Compound	Symmetry	Theory	Result
RhHf2	No. 140	DFT-PBE	conventional cell volume 236.3 Å³; number of formula units Z 4
SnBa2P2	No. 14	PET-MAD-S 1.6 (machine-learned potential)	unit-cell volume (20 atoms) 639.4 Å³
Ag2CO3	No. 15	r2SCAN+rVV10	unit-cell volume (24 atoms) 295.7 Å³
TaCu3Se4	No. 215	DFT-PBEsol	unit-cell volume (Z = 1) 175.8 Å³
rhombohedral Al4C3	R-3m	MACE-MPA-0 (machine-learned potential)	unit cell volume (hexagonal axes, 21 atoms) 244.5 Å³
Sr2Ag2Zn	C2/m	DFT-r2SCAN	volume of the unit cell 270.6 Å³; number of atoms in the cell 10; volume per atom 27.06 Å³
TiFe2Si	No. 225	DFT-r2SCAN	cell volume (16 atoms) 179.8 Å³; volume per atom 11.24 Å³
Hg2PBr	No. 160	DFT-PBEsol	unit cell volume (hexagonal axes, Z = 3) 350.9 Å³
BaN4	No. 141	r2SCAN+rVV10	conventional cell volume 482.6 Å³; number of atoms in the cell 20
Cu2B2SeS3	No. 5	DFT-r2SCAN	cell volume V (16 atoms) 235.5 Å³
MoTeO6	No. 148	r2SCAN+D4	volume of the unit cell (hexagonal axes, 24 atoms) 284.9 Å³
Sn3Si2CGe4	No. 44	GFN1-xTB (tight binding)	cell volume (Z = 2) 446.4 Å³